crystal & space group & theory & volume of the unit cell [Å³] & number of atoms in the cell \\
\hline
CoSi2 & P4/mmm & r2SCAN & 37.13 & 3 \\